Calculated properties

Crystal & Space group & Case & Method & Remark & Formation energy with Fermi level in mid gap [eV] \\
\hline
tin(II) monofluorophosphate (SnPO$_3$F) & No. 14 & O self-interstitial, Δμ at the growth limit of lowest defect ΔH$_f$ & r²SCAN+rVV10 with HSE06 band edges & further charges may be stable & 1.34 \\